First-principles data

[optB86b-vdW] GaClF2 (space group P4/ncc): net moment per formula unit = 0.00 μB
[r²SCAN+U] triclinic Bi1 K4 O12 Pu3 (space group P1̄, triclinic): net moment per formula unit = 0.00 μB
[r²SCAN+rVV10] trigonal Bi4 O18 Sb2 Sr3 (space group P321, trigonal): net moment per formula unit = 0.00 μB
[LDA] tetragonal Cu1 Ni5 (space group P4/mmm, tetragonal): net moment per formula unit = 2.66 μB
[PBE] tetragonal Fe3 Mn1 (space group P4/mmm, tetragonal) (remark: other calculations of this phase find no net moment): net moment per formula unit = 7.42 μB
[r²SCAN+rVV10] tetragonal Fe1 Mn1 S2 (space group P4̄m2, tetragonal): net moment per formula unit = 1.0 μB
[r2SCAN] hexagonal Nb4 S6 Te2 Ti1 (space group P6₃/mmc, hexagonal): net moment per formula unit = 0.00 μB
[r2SCAN] Li6Zn6SbO4(AsO4)5 (space group P1): net moment per formula unit = 0.00 μB
[r2SCAN] orthorhombic Mg1 N3 Na1 W1 (space group Pca2₁, orthorhombic): net moment per formula unit = 0.00 μB
[r²SCAN+rVV10] rhombohedral As2 Ca3 Cd1 S2 Zn1 (space group R3̄m, rhombohedral): net moment per formula unit = 0.00 μB
[r²SCAN+rVV10] LaScN2 (space group R-3m): net moment per formula unit = 0.00 μB
[r²SCANh] vacancy-ordered double perovskite rubidium hexachlorotellurate(IV): net moment per formula unit = 0.00 μB
[r2SCAN] monoclinic Ag16 F56 Ga8 Mg7 Sn1 (space group C2/m, monoclinic): net moment per formula unit = 0.00 μB
[r²SCAN+rVV10] monoclinic C5 Sc7 (space group C2/m, monoclinic) (remark: the magnetic order is undecided): net moment per formula unit = 0.40 μB
[r²SCAN+U] monoclinic Cu1 O3 V1 (space group C2/c, monoclinic): net moment per formula unit = 0.00 μB
[PBE] ErAgSn (space group P63mc) (remark: 4f moments left out): net moment per formula unit = 0.00 μB
[r2SCAN] tetragonal Ir2 O6 V1 (space group P4₂/mnm, tetragonal): net moment per formula unit = 0.00 μB
[r2SCAN] tetragonal Cu3 Fe1 Pt4 (space group P4/mmm, tetragonal): net moment per formula unit = 4.23 μB
[r²SCAN+U] NaPuO3 (space group Pnma): net moment per formula unit = 3.0 μB
[rSCAN] tetragonal Al3 Fe2 Ni1 (space group P4/mmm, tetragonal) (remark: another spin order may be lower): net moment per formula unit = 0.99 μB
[r2SCAN] Mo4SiB2 (space group Cmmm): net moment per formula unit = 0.00 μB
[r2SCAN] cubic Mn1 Os2 V1 (space group Fm3̄m, cubic): net moment per formula unit = 3.9 μB
[r2SCAN] hexagonal Mo2 N3 W1 (space group P6₃mc, hexagonal): net moment per formula unit = 0.00 μB
[r2SCAN] tetragonal Al8 Zn5 (space group I4/m, tetragonal): net moment per formula unit = 0.00 μB
[PBEsol] FeNi2Cu (space group P4/mmm): net moment per formula unit = 3.40 μB
[LDA] MnNiTe2 (space group P-3m1): net moment per formula unit = 3.08 μB
[r²SCAN+D4] 2H-MoTe2 (space group P63/mmc): net moment per formula unit = 0.00 μB
[r²SCAN+U] orthorhombic Br7 Rb3 V2 (space group Cmmm, orthorhombic): net moment per formula unit = 0.00 μB
[r²SCAN+U] monoclinic Co1 Na4 O6 Te1 (space group P2/c, monoclinic): net moment per formula unit = 3.0 μB
[r2SCAN] hexagonal Co3 Sn2 Zn1 (space group P6/mmm, hexagonal): net moment per formula unit = 4.36 μB
[r²SCAN+U] orthorhombic Mn1 O5 Zr2 (space group Cmcm, orthorhombic): net moment per formula unit = 0.00 μB
[HSE06] cubic Ba1 O6 Pb1 Sc1 Ti1 (space group F4̄3m, cubic) (remark: another spin order may be lower): net moment per formula unit = 1.0 μB